Task: estimate the r2SCAN with HSE06 band edges result for a native P interstitial (P_i) in BaSi7P10 [P1] (remark: further charges may be stable).
Answer: transition level above valence band (+3/+2) 0.61 eV, transition level below conduction band (+3/+2) 0.77 eV, transition level above valence band (+2/+1) 0.78 eV, transition level below conduction band (+2/+1) 0.60 eV, transition level above valence band (+1/0) 1.35 eV and transition level below conduction band (+1/0) 0.03 eV

Q: What does DD-RSH-CAM give for a S vacancy (VS) in Ba2GeS4 [Pnma] (remark: further charges may be stable; The perfect crystal gains by a distortion that a defect or a carrier set off in another calculation, so it is probably unstable at 0 K, and these numbers are for the undistorted form; From another starting structure this defect rearranged the whole cell, so a lower form exists, its energies are upper limits, and its levels may be wrong)?
A: The transition level above valence band (+2/+1) is 1.75 eV, the transition level below conduction band (+2/+1) is 2.33 eV, the transition level above valence band (+1/0) is 1.84 eV and the transition level below conduction band (+1/0) is 2.24 eV.

Task: estimate the hybrid DFT (HSE06) result for N on S's site in Bi3In5S12 [C2/m] (site 4i at 0.19 0 0.35).
Answer: transition level above valence band (+3/-1) 0.90 eV and transition level below conduction band (+3/-1) 1.18 eV

Task: estimate the PBE0 result for the B–vacancy complex (BMg–VMg) in rock-salt MgO.
Answer: transition level above valence band (+2/+1) 0.41 eV, transition level above valence band (+1/0) 0.71 eV and transition level above valence band (0/-1) 1.02 eV

Q: What does hybrid DFT (HSE06) give for antisite P on the Se sublattice (PSe) in Ga4HgP4Se [R3m]?
A: The transition level above valence band (+1/-1) is 0.24 eV and the transition level below conduction band (+1/-1) is 1.39 eV.

Q: What does hybrid DFT (HSE06) give for substitutional Zn on the Sc site (ZnSc) in Sc2S3 [C2/m] (4g site at (0, 0.33, 0))?
A: The transition level above valence band (+1/-1) is 0.41 eV and the transition level below conduction band (+1/-1) is 1.51 eV.

Q: What does hybrid DFT (HSE06) give for substitutional K on the Ba site (KBa) in AgBaSeF [P4/nmm]?
A: The transition level above valence band (0/-1) is 0.07 eV and the transition level below conduction band (0/-1) is 2.19 eV.

Q: What does hybrid DFT (HSE06) give for Al on In's site next to C on O's site in bixbyite In2O3 [Ia-3] (remark: Al_In–C_O(+6) may not be converged)?
A: The transition level above valence band (+6/+4) is 1.53 eV and the transition level below conduction band (+6/+4) is 1.08 eV.

Task: estimate the hybrid DFT (HSE06) result for substitutional Nb on the Y site (NbY) in Y2O3 glass (arithmetic mean over sites) (remark: this method failed its lab check; a learned potential made the glass).
Answer: transition level above valence band (+2/+1) 3.65 eV, transition level below conduction band (+2/+1) 1.54 eV, transition level above valence band (+1/0) 4.35 eV, transition level below conduction band (+1/0) 0.85 eV, transition level above valence band (0/-1) 4.55 eV and transition level below conduction band (0/-1) 0.65 eV

Q: What does DD-RSH-CAM give for substitutional Li on the Sr site (LiSr) in Sr4SbAsO [I4mm] (4b site (0, 0.5, 0.16)) (remark: further charges may be stable)?
A: The transition level above valence band (0/-1) is 0.05 eV and the transition level below conduction band (0/-1) is 1.91 eV.

Task: estimate the hybrid DFT (HSE06) result for antisite N on the Se sublattice (NSe) in Hf2N2Se [P6_3/mmc].
Answer: transition level above valence band (0/-1) 0.01 eV and transition level below conduction band (0/-1) 1.46 eV

Q: What does hybrid DFT (HSE06) give for antisite S on the Ge sublattice (SGe) in delta-GeS2 [I4_1/acd]?
A: The transition level above valence band (-1/-2) is 2.43 eV and the transition level below conduction band (-1/-2) is 0.93 eV.

Q: What does r2SCAN with HSE06 band edges give for a Cd vacancy (VCd) in CdCu2SiTe2S2 [Fmm2]?
A: The transition level above valence band (0/-1) is 0.05 eV, the transition level below conduction band (0/-1) is 1.12 eV, the transition level above valence band (-1/-2) is 0.21 eV and the transition level below conduction band (-1/-2) is 0.96 eV.

Q: What does r2SCAN with HSE06 band edges give for B on P's site in Na3BP2 [P21/c] (site 4e at 0.45 0.06 0.73)?
A: The transition level above valence band (-1/-2) is 2.18 eV and the transition level below conduction band (-1/-2) is 0.43 eV.

Q: What does hybrid DFT (HSE06) give for Ni on V's site in Sr2V2O7 [C2/m]?
A: The transition level above valence band (-1/-2) is 2.80 eV, the transition level below conduction band (-1/-2) is 2.09 eV, the transition level above valence band (-2/-3) is 4.15 eV and the transition level below conduction band (-2/-3) is 0.75 eV.

Task: estimate the DD-RSH-CAM result for substitutional N on the O site (NO) in ZnCd2MgO4 [Imma] (lattice site 8i, frac. coords [0.23, 0.25, 0.49]).
Answer: transition level above valence band (+1/0) 1.27 eV, transition level below conduction band (+1/0) 1.63 eV, transition level above valence band (0/-1) 1.82 eV and transition level below conduction band (0/-1) 1.08 eV